DFT results

- AlZn2AgSe2S2 in Fmm2: DFT-LDA cell volume V (Z = 4) 681.0 Å³
- IrCrTe in Cmcm: DFT-LDA cell volume V (Z = 4) 227.3 Å³
- La2LiZnSi2 in P-6m2: r²SCAN cell volume V (6 atoms) 136.3 Å³
- RuMoVNb in P4mm: r²SCAN cell volume V (Z = 1) 60.24 Å³
- Hg3CdTe4 in P-43m: r²SCAN cell volume V (8 atoms) 284.2 Å³
- Al7Au3Lu in R-3c: r²SCAN cell volume V (hexagonal axes, 66 atoms) 1162 Å³, volume per atom 17.61 Å³
- AlScIn2O6 in P4/mmm: GGA-PBE cell volume V 118.8 Å³, number of atoms in the cell 10
- GaNiLa2Si2 in Imm2: r²SCAN cell volume V (12 atoms) 258.4 Å³
- Zn6Au2PdTa3 in Cmmm: GGA-PBEsol cell volume V 363.9 Å³, number of formula units Z 2
- Bi2Sn5Ag3 in P3m1: r2SCAN+rVV10 cell volume V (80 atoms) 2361 Å³
- Fe3Co2Si3 in Cmmm: PET-OMat-S (machine-learned potential) cell volume V 172.7 Å³, number of formula units Z 2
- MnZnO2 in P1: rigid-ion Morse (force field) (remark: doubtful) cell volume V (8 atoms) 100.7 Å³
- CaSrSi4 in P2/c: PET-OMAD-S (machine-learned potential) cell volume V 252.1 Å³, number of formula units Z 2
- Na5LiS6 in Amm2: GGA-PBEsol cell volume V (24 atoms) 506.2 Å³, volume per atom 21.09 Å³
- zinc-blende ZnS: PET-OMat-S+D3(BJ) (machine-learned potential) cell volume V 155.7 Å³, number of atoms in the cell 8, volume per atom 19.46 Å³
- CuUO4 (copper uranate) in P2_1/c: r2SCAN+U cell volume V 157.4 Å³, number of formula units Z 2
- Pd2AuCu2 in C2/m: GGA-PBEsol cell volume V 138.5 Å³, number of atoms in the cell 10
- Al2Te2S in C2: r2SCAN+rVV10 cell volume V 613.4 Å³, number of atoms in the cell 20
- alpha-germanium telluride: AM05 cell volume V (hexagonal axes, Z = 3) 158.2 Å³, volume per atom 26.37 Å³
- Cd3Mg2SSe4 in R3m: DFT-LDA cell volume V (hexagonal axes) 783.9 Å³, number of formula units Z 3
- CmMo2O7F in P2/c: r²SCAN cell volume V (22 atoms) 343.6 Å³
- NaBaP in P-62m: GGA-PBE cell volume V (9 atoms) 257.9 Å³
- PtPdCl6 in R-3: rev-vdW-DF2 cell volume V (hexagonal axes, Z = 3) 510.5 Å³
- Ir5Ce2Ba in R-3m: r²SCAN cell volume V (hexagonal axes, Z = 9) 1862 Å³, volume per atom 25.86 Å³